First-principles data

r2SCAN predicts that Ra3HgNb2O9 in P-3m1, no. 164 has an ab-plane hole mass of 0.82 m_e and a m_h* along c of 0.94 m_e. r²SCAN+rVV10 shifted to the HSE06 gap predicts that C16H13ClO3S in P-1 has a direct absorption onset at α = 1 μm⁻¹ of 3.99 eV, a calculated absorption threshold measured from the band-gap energy of 0.04 eV, a direct absorption onset at α = 10 μm⁻¹ of 4.21 eV, a direct-transition absorption coefficient α(589 nm) of 0.00 per μm and an ideal solar cell efficiency for a 0.5 μm thick absorber with direct absorption only of 0.0 %. r2SCAN gives Sc4CoNi2Rh in R-3m, no. 166 an absorptive part ε_2 of the interband dielectric function averaged from 800 to 2500 nm of 26. r2SCAN gives Sr2NiPd3Sn4 in P-4m2, no. 115 an average Bader charge of Sr of 1.42 e, an average Bader charge of Ni of -0.42 e, an average Bader charge of Pd of -0.93 e and an average Bader charge of Sn of 0.09 e. r²SCAN+U gives KTl3Cu4O4 in C2, no. 5 (remark: or more) a m_h* along the heaviest direction of 50 m_e. r²SCAN+rVV10 gives AuAl5Te8 in P-42m an energy above the hull (EAH) of 17 meV atom⁻¹, a cohesive energy (E_coh) of 3.50 eV per atom, a mass density of 5.22 g cm⁻³ and a formation enthalpy with spin-orbit coupling of -0.447 eV per atom. r2SCAN predicts that CoAuAl2 in P4/mmm, no. 123 has a spectral width of the hyperbolic regime of 0.20 eV and an absorptive part ε_2 of the interband dielectric function averaged from 800 to 2500 nm of 19. HSE06 predicts that a S dopant on an O site (SO) in zircon-type ErPO4 (remark: further charges may be stable; 4f levels left out) has a trap level E_t − E_v (2+/4+) of 0.03 eV, a trap depth E_c − E_t (2+/4+) of 8.05 eV, a trap level E_t − E_v (0/2+) of 1.63 eV, a trap depth E_c − E_t (0/2+) of 6.46 eV, a trap level E_t − E_v (2-/0) of 6.31 eV and a trap depth E_c − E_t (2-/0) of 1.78 eV. r²SCAN+U gives Ba2FeO3F in P4/nmm, no. 129 (at 600 kelvin) a median heat-carrier MFP of 10 nm, a median group velocity of heat-carrying phonons of 2.3 km/s and a τ_median of heat-conducting phonons of 3.7 ps. r2SCAN gives CuAl3Se5 in P1, no. 1 a Cu-site V_zz of 2.43 ×10²¹ V/m², an EFG asymmetry parameter η at the Cu site of 0.53, an absolute value of eQV_zz/h at the copper nucleus of 12.9 MHz and a highest ν_NQR(Cu) of 6.77 MHz. r²SCAN with HSE06 band edges gives Ge vacancy in Ag2MgGeO4 in I-4 (remark: further charges may be stable) a trap level E_t − E_v (1+/2+) of 0.27 eV and a trap depth E_c − E_t (1+/2+) of 1.71 eV. r2SCAN gives LaPdAl2Ge in I4mm, no. 107 an unscreened Drude plasma energy of 3.73 eV, a smallest principal Drude plasma energy ħω_p of 3.35 eV, an energy of the lowest-lying plasmon of 14.27 eV, a solar absorptance α_s (opaque) of 45 %, a visible light transmission (VLT) through a 10 nm film of 20 % and a spectral width of the hyperbolic regime of 0.00 eV. HSE06 predicts that TlSnIF2 in P21/m, no. 11 has a calculated smallest valence-to-conduction band separation at the same k-point of 3.22 eV, a calculated SOC-corrected band gap of 2.79 eV and a calculated direct gap E_g,dir with spin-orbit coupling included of 2.99 eV. PBEsol gives Ga2Al3O8 in C2/m (+2% biaxial strain in the (010) plane) a volume per atom of 10.0 Å³/atom. r2SCAN predicts that Fr2RbEuF6 in Fm-3m has an energy above the hull (EAH) of 0.0 meV atom⁻¹, a mass density of 5.62 g cm⁻³ and a formation enthalpy with spin-orbit coupling of -3.337 eV per atom. r²SCAN+D3(BJ)-ATM predicts that MgBeZn2Se4 in P3m1, no. 156 has an average electron effective mass of 0.17 m_e. PBEsol gives a Cr dopant on a Pd site (CrPd) (site 1 of 2) in Pd3NiSe4 in P42/m, no. 84 (1/12 substitution) (remark: doubtful: the average over energy may be far from the value at the Fermi level itself, and can even change the other way) a density of states N(E) averaged over approximately E_F ± 0.4 eV of 0.531 states/eV per atom and a spin polarisation near the Fermi level of 11.27 %. r2SCAN gives Ba2RuO6 in Imm2, no. 44 a mass density of 5.94 g cm⁻³, an energy relative to competing phases of 54 meV atom⁻¹, a cohesive energy (E_coh) of 4.93 eV per atom and a density of states at the Fermi energy of 0.31 per eV per atom. r²SCAN with HSE06 band edges predicts that the H interstitial (H_i) in Mg2NF in I41/amd, no. 141 (growth conditions most conducive to defect formation) has a defect formation energy of the +1 charge state for E_F at the valence band edge of -0.75 eV and a defect formation energy of the -1 charge state for E_F at the valence band edge of 4.29 eV. r2SCAN predicts that MgMnCu4 in F-43m has a N(E_F) of 0.44 per eV per atom. r2SCAN gives V2Fe3Pt3 in Pmmm, no. 47 an elastic stiffness C44 of 157 GPa, an elastic stiffness C55 of 131 GPa and an elastic stiffness C66 of 139 GPa. PET-OMAD-S (machine-learned potential) gives AuZn5 in P-62m, no. 189 (at 2.5 GPa) (remark: without LO-TO splitting) a highest optical phonon frequency at Γ of 218 1/cm. r2SCAN predicts that Mg3Pt2Ga in Ibam, no. 72 has a Ga-site V_zz of -2.64 ×10²¹ V/m², an EFG asymmetry parameter η at the Ga site of 0.32, an absolute value of eQV_zz/h at the gallium nucleus of 10.9 MHz and a highest ν_NQR(Ga) of 5.55 MHz. r²SCAN shifted to the HSE06 gap predicts that Cs2ZnGe2O6 in C2221 has a RI (long-wavelength limit) of 1.71, an electronic part of the relative permittivity (ε_el) of 2.94, a refractive index at a wavelength of 589 nm of 1.74, a Δn(λ → ∞) of 0.025, a birefringence Δn at 589 nm of 0.026 and an Abbe number (ν_d) of 47. r2SCAN gives Sc6Ru5Al7 in P63/mcm a volume per atom of 16.7 Å³/atom. TPSS gives Ge2TiSiO8 in Pmmm, no. 47 a calculated direct band gap of 1.419 eV. r2SCAN gives Ho5Ru19P12 in P-62m, no. 189 an unscreened plasma frequency of 2.05 eV, a Fermi velocity v_F (rms) of 2.42 ×10⁵ m/s, a ρ_0 × λ of 30.2 ×10⁻¹⁶ Ω m², a lowest plasma frequency ω_p of 1.31 eV, a plasma frequency along the direction where it is highest of 3.03 eV and a resistivity–mean free path product along the best axis of 14.0 ×10⁻¹⁶ Ω m². rVV10 gives BaV2O6·H2O in P212121, no. 19 an elastic stiffness coefficient c33 of 35.1 GPa, an elastic stiffness coefficient c44 of 15.8 GPa and an elastic stiffness coefficient c66 of 26.2 GPa. r2SCAN gives La2TiIr4Ge3 in P-4m2 an absolute value of eQV_zz/h at the titanium nucleus of 9.58 MHz and a highest ν_NQR(Ti) of 2.05 MHz. r²SCAN+rVV10 shifted to the HSE06 gap gives C12H14N2O4Zn in P-1, no. 2 a RI (long-wavelength limit) of 1.86, an electronic part of the relative permittivity (ε_el) of 3.45, a refractive index at a wavelength of 589 nm of 2.06, a Δn(λ → ∞) of 0.649, a birefringence Δn at 589 nm of 1.051 and a direct absorption onset at α = 1 μm⁻¹ of 2.57 eV. HSE06 predicts that Cu4ZrS4 in I-42m, no. 121 has a calculated direct band gap of 3.057 eV. PBEsol gives RhAl3(11-20) in P63/mmc, no. 194 (4.3-Å-thick slab) an E_surf of 1.48 J/m^2.